{"formula": "amorphous Si60B40 oxynitride with 46% N", "xc": "r2SCAN+rVV10", "remark": "a learned potential made the glass", "harmonic phonon specific heat at 100 K [kJ/(kg K)]": 0.231, "harmonic phonon specific heat at 150 K [kJ/(kg K)]": 0.387, "harmonic phonon specific heat at 200 K [kJ/(kg K)]": 0.528, "harmonic phonon specific heat at 250 K [kJ/(kg K)]": 0.653, "harmonic phonon specific heat at 300 K [kJ/(kg K)]": 0.761, "harmonic phonon specific heat at 400 K [kJ/(kg K)]": 0.932}
{"formula": "a-AgSiSbTe (atomic ratio Ag:Si:Sb:Te = 5:23:21:51)", "xc": "r2SCAN+rVV10", "remark": "a learned potential made the glass", "harmonic phonon specific heat at 500 K [kJ/(kg K)]": 0.238, "harmonic phonon specific heat at 600 K [kJ/(kg K)]": 0.240}
{"formula": "a-Pb–Bi–Ga–O (17.4 at.% Pb, 15.2 at.% Bi, 10.9 at.% Ga and 56.5 at.% O)", "xc": "r2SCAN+rVV10", "remark": "a learned potential made the glass", "harmonic phonon specific heat at 100 K [kJ/(kg K)]": 0.140, "harmonic phonon specific heat at 150 K [kJ/(kg K)]": 0.181, "harmonic phonon specific heat at 200 K [kJ/(kg K)]": 0.211, "harmonic phonon specific heat at 250 K [kJ/(kg K)]": 0.232, "harmonic phonon specific heat at 300 K [kJ/(kg K)]": 0.246, "harmonic phonon specific heat at 400 K [kJ/(kg K)]": 0.264}
{"formula": "FeBC metallic glass (atomic ratio Fe:B:C = 62:31:7)", "xc": "r2SCAN meta-GGA", "remark": "a learned potential made the glass", "harmonic phonon specific heat at 100 K [kJ/(kg K)]": 0.224, "harmonic phonon specific heat at 150 K [kJ/(kg K)]": 0.340, "harmonic phonon specific heat at 200 K [kJ/(kg K)]": 0.420, "harmonic phonon specific heat at 250 K [kJ/(kg K)]": 0.475, "harmonic phonon specific heat at 300 K [kJ/(kg K)]": 0.514, "harmonic phonon specific heat at 400 K [kJ/(kg K)]": 0.562}
{"formula": "amorphous Fe57Si17B14Ni12", "xc": "r2SCAN meta-GGA", "remark": "a learned potential made the glass", "harmonic phonon specific heat at 500 K [kJ/(kg K)]": 0.521, "harmonic phonon specific heat at 600 K [kJ/(kg K)]": 0.530}